Task: estimate the r2SCAN+D3(BJ) result for BaAlSnH (P3m1) (remark: doubtful: it includes the strain energy of another functional's geometry).
Answer: formation energy from the elements -0.62 eV per atom

Task: estimate the GGA-PBEsol result for Ag3MnSe4 (#121) ((001)-layered antiferromagnetic order).
Answer: volume 23.7 A^3/atom